DFT results

We ran r2SCAN+D3(BJ) on triclinic C₁₀H₁₂N₂O₈S₂ (P-1) (at 0.5 GPa) and found that its d_max from H to its first coordination shell is 1.080 Å and its volumetric strain is -2.672 %.